{"formula": "K2NiF4 (dipotassium nickel tetrafluoride)", "sg": "I4/mmm, No. 139", "case": "transition: Néel", "xc": "PBE force theorem, Monte Carlo", "Néel temperature by the force theorem [K]": 234, "measured": "Néel temperature = 97.1 K (neutron diffraction)"}